Pt3Hf on amorphous HfO2 by r²SCAN (remark: a learned potential made the glass; this method failed a lab check: effective work function on HfO₂) → effective work function (EWF) 4.511 eV
cubic intermetallic LaCu₄Zn in F-43m by r²SCAN → reflectance trough wavelength 430 nm, reflectance at the dip minimum 53 %
rhombohedral K₃Na₃ScCl₈ (potassium sodium scandium chloride) in R-3m by r2SCAN+rVV10 shifted to the HSE06 gap → zero-frequency electronic refractive index 1.60, optical permittivity ε_opt 2.56, n at 589 nm 1.64, static electronic birefringence 0.029, Δn(589 nm) 0.049, direct-transition absorption onset at α = 1 × 10⁴ cm⁻¹ 1.76 eV
monoclinic Ba₂HIO₆ in Cm by r²SCAN → hole effective mass at 3° from the normal to the ab plane 3.4 mₑ, b-axis hole effective mass 3.7 mₑ, effective hole mass along a direction 3° from the a axis 22 mₑ
hexagonal TaNb₂VN₄ (tantalum niobium vanadium nitride) in P-6m2, (11-20) slab, d_slab = 4.3 Å by HSE06 → calculated bandgap energy 0.00 eV
tetragonal intermetallic ScCuAg in P4/nmm by r²SCAN → Vzz(Sc) 0.83 ×10²¹ V/m², electric field gradient asymmetry η at the scandium nucleus 0.00, magnitude of e²qQ/h at the Sc site 4.42 MHz, highest Sc NQR frequency 0.948 MHz, Vzz(Cu) -0.69 ×10²¹ V/m², electric field gradient asymmetry η at the copper nucleus 0.00
trigonal Al₂O₈Si₂Sr in P-3c1 by r²SCAN → ν of the strongest IR band 909 cm-1, intensity of the strongest IR band 3210 km/mol, infrared intensity sum 8549 km/mol, highest polar LO phonon frequency 1270 cm-1
tetragonal Ga₂MoO₆ (gallium molybdenum oxide) in P4₂/mnm by r²SCAN → mh* (ab plane) 1.6 mₑ, hole effective mass along the c axis 2.3 mₑ
monoclinic CuGaSTe in Cc by r²SCAN → density ρ 5.38 g cm⁻³, ΔE vs. competing phases 40 meV atom⁻¹, cohesive energy 3.48 eV/atom
orthorhombic Mn₃O₈Te in Cmc2₁ by r2SCAN+U → largest on-site spin moment (sphere-integrated) 3.32 Bohr magnetons, ΔE (lowest non-altermagnetic order minus lowest altermagnetic order) -5.5 meV per magnetic atom
hexagonal intermetallic Hf₃RhCu₂Al₃ in P-62m by r²SCAN → formation enthalpy -0.62 eV/atom
GdZnIn in P63/mmc, (0001) surface, ending in half a plane of Gd over ZnIn by r²SCAN → surface energy per unit area 1.16 J/m^2